First-principles data

With PET-OMAD-S (machine-learned potential), we obtain for Ge3Si5 (R3m) a cell volume V (hexagonal axes) of 501.8 Å³ and a number of formula units Z of 3.
With DFT-PBEsol, we obtain for fluorite-type AuGa₂ a unit-cell volume (Z = 4) of 225.4 Å³ and a volume per atom of 18.78 Å³.
Calculations on cubic PtCoSi (F4̄3m, #216) with MACE-MPA-0 (machine-learned potential) yield a conventional cell volume (Z = 4) of 167.4 Å³ and a volume per atom of 13.95 Å³.
Calculations on monoclinic MgCd₂ZnS₂O₂ (Pm, #6) with DFT (LDA) yield a unit-cell volume of 139.2 Å³ and a number of formula units Z of 1.
Calculations on Rh2NiSb (I4/mmm) with SevenNet-l3i5 (machine-learned potential) yield a unit cell volume (Z = 2) of 119.1 Å³.
Calculations on orthorhombic GdCN₂F (Cmcm, #63) with DFT-PBEsol yield a unit cell volume (20 atoms) of 236.1 Å³ and a volume per atom of 11.81 Å³.
Calculations on Mg7S5Se2 (R-3m) with MACE-MPA-0 (machine-learned potential) yield a unit cell volume (hexagonal axes) of 780.5 Å³ and a number of atoms in the cell of 42.
Calculations on triclinic Li₃Fe₂O₅ (P1̄, #2) with r2SCAN+U yield a conventional cell volume (20 atoms) of 175.8 Å³ and a volume per atom of 8.790 Å³.
Calculations on tetragonal KMgSb (P4/nmm, #129) with DFT-PBEsol yield a unit-cell volume (6 atoms) of 187.8 Å³.
Calculations on Zr2SiC (P63/mmc) with DFT-r2SCAN yield a unit cell volume (Z = 2) of 129.7 Å³.
With PBE+D3(BJ), we obtain for InAs (P4/nmm) a volume of the unit cell (4 atoms) of 93.73 Å³.
Calculations on ZrNb3In2C2 (P3m1) with DFT-r2SCAN yield a volume of the unit cell of 130.9 Å³, a number of atoms in the cell of 8 and a volume per atom of 16.36 Å³.
Calculations on hexagonal AgB (P6₃/mmc, #194) with optB88-vdW yield a unit-cell volume (Z = 2) of 52.43 Å³.
With HISS, we obtain for monoclinic ordered Sr₀.₅Ca₀.₅InSn₄ (C2/m, #12) a volume of the conventional unit cell of 687.6 Å³, a number of atoms in the cell of 24 and a volume per atom of 28.65 Å³.
Calculations on hexagonal AgIn₃ (P6̄m2, #187) with DFT-r2SCAN yield a conventional cell volume of 94.68 Å³, a number of atoms in the cell of 4 and a volume per atom of 23.67 Å³.
With DFT-r2SCAN, we obtain for Ge2TaO6 (C2/c) a unit cell volume of 779.8 Å³, a number of atoms in the cell of 72 and a volume per atom of 10.83 Å³.
With r2SCAN+U, we obtain for monoclinic AlBO₃ (C2/c, #15) a cell volume V (Z = 8) of 299.6 Å³.
With SevenNet-0 (machine-learned potential), we obtain for Li2Ba2BiSb (Imma) a volume of the unit cell of 762.8 Å³, a number of formula units Z of 4 and a volume per atom of 31.78 Å³.
Calculations on hexagonal CsPbP (P6₃mc, #186) with r2SCAN+rVV10 yield a unit-cell volume (Z = 2) of 209.9 Å³.
Calculations on TiPd3Al2 (P-3m1) with DFT-PBE yield a cell volume of 90.55 Å³ and a number of formula units Z of 1.
Calculations on trigonal HgZn₂Se₂Te (P3m1, #156) with DFT-PBEsol yield a unit cell volume of 157.4 Å³, a number of formula units Z of 1 and a volume per atom of 26.23 Å³.
With DFT (LDA), we obtain for In2Al2PSb3 (P3m1) a conventional cell volume of 228.7 Å³, a number of formula units Z of 1 and a volume per atom of 28.59 Å³.
Calculations on cubic Cu₂FeH₆ (Fm3̄m, #225) with DFT-PBE yield a unit-cell volume (Z = 4) of 230.0 Å³ and a volume per atom of 6.389 Å³.
With DFT-r2SCAN, we obtain for Hg2Be3SSe4 (R3m) a unit cell volume (hexagonal axes) of 633.0 Å³ and a number of atoms in the cell of 30.